Crystal & Symmetry & Method & Elastic modulus C$_{33}$ [GPa] & Elastic modulus C$_{44}$ [GPa] & Voigt-Reuss-Hill Poisson ratio ν$_{VRH}$ & Longitudinal wave velocity of the polycrystalline aggregate [km/s] & Polycrystalline transverse sound velocity [km/s] & θ$_D$ from the mean sound velocity [K] \\
\hline
Pt$_2$Al & #139 & HSE06 & 255.2 & 75.50 & 0.376 & 4.305 & 1.921 & 264.4 \\